Calculated properties

Calculations on Zn3As2O6 (P21/c) with r²SCAN shifted to the HSE06 gap yield a direct absorption onset at α = 1 μm⁻¹ of 5.17 eV, a theoretical absorption threshold measured from the band-gap energy of 0.02 eV, a direct absorption onset at α = 10 μm⁻¹ of 5.42 eV, an α at 589 nm (direct transitions only) of 0.00 per μm and a limiting efficiency of a 0.5-micrometre-thick solar cell based on the direct absorption spectrum of 0.0 %.